DFT results

Within DFT (r2SCAN), SrAg8In4 (space group I4/mmm) is found to have an energy above hull (E_hull) of 70 meV per atom, an atomisation energy per atom of 2.75 eV/atom, a N(EF) of 0.32 per eV per atom, an unrenormalised electronic heat capacity coefficient of 9.8 mJ/(mol K²) and a mass density of 8.63 g/cc.
Within DFT (r2SCAN), AgGa₁₁Sn (space group C2/m, No. 12) is found to have an energy above hull (E_hull) of 175 meV per atom, an atomisation energy per atom of 2.70 eV/atom, a N(EF) of 0.36 per eV per atom, an unrenormalised electronic heat capacity coefficient of 11.0 mJ/(mol K²), a mass density of 6.53 g/cc and a formation energy per atom including spin-orbit coupling of 0.174 eV/atom.
Within r2SCAN, quasi-harmonic to first order, at constant pressure, with the electrons' part, if any, Cs2Li2TiO4 (space group P-1) is found to have a r2SCAN isobaric heat capacity at 300 K of 183.6 J/(mol K).
Within r2SCAN+rVV10, harmonic, at constant volume, CuAu-type In₀.₅Ga₀.₅As is found to have a Cv (r2SCAN, harmonic, T = 298 K) of 47.0 J/(mol K).